DFT results

compound	symmetry	experiment	theory	result
thallium cerium neptunium sulfide (Tl2CeNp2S6)	C2/m	-	r2SCAN+rVV10	cohesive energy 5.03 eV/atom; theoretical density 6.32 g/cm^3; formation enthalpy with spin-orbit coupling -1.562 eV/atom
La	R-3m	La (P63/mmc): cohesive energy = 103 kcal/mol, density = 6146 kg/m³ (293 K)	r²SCAN	cohesive energy 3.93 eV/atom; theoretical density 6.15 g/cm^3
PbSi5C6	Pmm2	-	AFQMC	cohesive energy 6.016 eV/atom
potassium barium oxide (KBa2O)	Cmme	-	r2SCAN+rVV10	cohesive energy 3.45 eV/atom; theoretical density 2.51 g/cm^3
NpI3Br	Cmcm	-	r2SCAN+rVV10	cohesive energy 3.32 eV/atom; theoretical density 5.40 g/cm^3
Cs2Np2ZrSe6	C2/m	-	r2SCAN+rVV10	cohesive energy 4.80 eV/atom; theoretical density 5.74 g/cm^3; formation enthalpy with spin-orbit coupling -1.706 eV/atom
sodium silver neptunium selenide (Na2Ag2NpSe4)	C2/m	-	r²SCAN	cohesive energy 3.58 eV/atom; theoretical density 6.12 g/cm^3; formation enthalpy with spin-orbit coupling -1.086 eV/atom
potassium sodium uranium telluride (K2NaUTe4)	P2/m	-	r2SCAN+rVV10	cohesive energy 3.47 eV/atom; theoretical density 4.94 g/cm^3; formation enthalpy with spin-orbit coupling -1.107 eV/atom
Ga2SbP	P-4m2	-	AFQMC	cohesive energy 3.340 eV/atom
CsNpPo2	P63/mmc	-	r2SCAN+rVV10	cohesive energy 3.82 eV/atom; theoretical density 7.51 g/cm^3
intermetallic Ba6PtAu	P21/m	-	r²SCAN	cohesive energy 3.12 eV/atom
intermetallic LiSr8	I4/mmm	-	r²SCAN	cohesive energy 1.73 eV/atom; theoretical density 2.49 g/cm^3
PbSnS2	Cm	-	AFQMC	cohesive energy 3.696 eV/atom
potassium actinium neptunium telluride (K3Ac2NpTe6)	C2/m	-	r2SCAN+rVV10	cohesive energy 4.18 eV/atom; theoretical density 5.51 g/cm^3; formation enthalpy with spin-orbit coupling -1.621 eV/atom
strontium technetium hydride (Sr3TcH7)	P63/mmc	-	r²SCAN	cohesive energy 3.11 eV/atom; theoretical density 3.65 g/cm^3
CeUH2I4	P-6m2	-	r2SCAN+rVV10	cohesive energy 3.83 eV/atom; theoretical density 6.42 g/cm^3
intermetallic BaSr2Zn2	C2/c	-	r²SCAN	cohesive energy 1.83 eV/atom; theoretical density 3.76 g/cm^3
InGaAlN3	Cm	-	AFQMC	cohesive energy 4.719 eV/atom